Calculated properties

[PBEsol] trigonal MnBi₂O₆ (P-31m, #162) (remark: not the ground state): elastic stiffness c13 = 119.8 GPa, elastic stiffness c33 = 181.5 GPa, elastic stiffness c44 = 93.41 GPa, highest Γ-point phonon frequency of the simulation cell = 494.8 cm^-1, maximum site-projected spin moment = 2.357 μ_B, Poisson's ratio (Hill) = 0.339
[r²SCAN] Al6P3AsSb2 (P3m1): elastic stiffness c13 = 36.70 GPa, elastic stiffness c33 = 151.8 GPa, elastic stiffness c44 = 36.81 GPa, Poisson's ratio (Hill) = 0.256, calculated Vickers hardness (empirical relation) = 6.423 GPa, polycrystalline longitudinal elastic wave velocity v_l = 6.224 km s⁻¹
[PBEsol] trigonal LiScSSe (P3m1, #156): elastic stiffness c13 = 27.18 GPa, elastic stiffness c33 = 83.06 GPa, elastic stiffness c44 = 1.72 GPa, Poisson's ratio (Hill) = 0.385
[PBEsol] CdSnO3 (R3c): elastic stiffness c13 = 109.6 GPa, elastic stiffness c33 = 197.4 GPa, elastic stiffness c44 = 72.15 GPa, Poisson's ratio (Hill) = 0.308, polycrystalline longitudinal elastic wave velocity v_l = 5.900 km s⁻¹, polycrystalline transverse sound velocity = 3.108 km s⁻¹ [experiment: CdSnO3 (perovskite structure, Pnma): longitudinal speed of sound 6.33 km/s (polycrystal), transverse speed of sound 3.38 km/s (polycrystal)]
[PBEsol] tetragonal CrMnAl (I4mm, #107): elastic stiffness c13 = 147.7 GPa, elastic stiffness c33 = 310.3 GPa, elastic stiffness c44 = 154.2 GPa, Poisson's ratio (Hill) = 0.230, polycrystalline longitudinal elastic wave velocity v_l = 7.939 km s⁻¹, polycrystalline transverse sound velocity = 4.702 km s⁻¹
[rVV10] rhombohedral Ti₃Te₄ (R-3m, #166): elastic stiffness c13 = 25.13 GPa, elastic stiffness c33 = 56.90 GPa, elastic stiffness c44 = 6.81 GPa, maximum site-projected spin moment = 1.249 μ_B, Poisson's ratio (Hill) = 0.328
[r²SCAN+rVV10] tetragonal MnFe₃In₄ (P4/mmm, #123) (remark: doubtful: it relaxed to a cell whose proportions differ from the given one's by over 8%): elastic stiffness c13 = 57.13 GPa, elastic stiffness c33 = 137.6 GPa, elastic stiffness c44 = 48.86 GPa, maximum site-projected spin moment = 3.769 μ_B, orbital contribution to the magnetic moment of the most magnetic element = 0.009 μ_B, Poisson's ratio (Hill) = 0.285
[rev-vdW-DF2] Al5PAs4 (I-4m2): elastic stiffness c13 = 51.55 GPa, elastic stiffness c33 = 108.2 GPa, elastic stiffness c44 = 53.92 GPa, Poisson's ratio (Hill) = 0.253, calculated Vickers hardness (empirical relation) = 6.311 GPa, polycrystalline longitudinal elastic wave velocity v_l = 6.125 km s⁻¹